First-principles data

Task: estimate the DFT-r2SCAN result for Ni3Ti3Ge2Si (space group P-62m).
Answer: energy above the convex hull 60 meV/atom, cohesive energy 5.22 eV per atom, electronic DOS g(EF) 0.56 per eV per atom, band value of the electronic specific heat coefficient 11.79 mJ/(mol K²) and crystal density 6.78 g/cm^3

Q: What does PBEsol+DMFT give for RhCoSb4 (space group Pc)?
A: The electronic heat capacity coefficient is 1.776 mJ/(mol K²).

Q: What does r2SCAN+rVV10 give for GaAg2TeSe4 (space group P1)?
A: The energy above the convex hull is 112 meV/atom, the cohesive energy is 3.01 eV per atom, the electronic DOS g(EF) is 0.39 per eV per atom, the band value of the electronic specific heat coefficient is 7.36 mJ/(mol K²), the crystal density is 5.89 g/cm^3 and the formation energy per atom including spin-orbit coupling is -0.177 eV per atom.

Task: estimate the DFT-r2SCAN result for CrAgTeO6 (space group Cc).
Answer: lattice vibrational entropy at 50 K 11.7 J/(mol K), lattice vibrational entropy at 100 K 42.3 J/(mol K), lattice vibrational entropy at 200 K 108.0 J/(mol K), lattice vibrational entropy at 298 K 167.4 J/(mol K), lattice vibrational entropy at 600 K 299.7 J/(mol K) and lattice vibrational entropy at 1000 K 408.6 J/(mol K)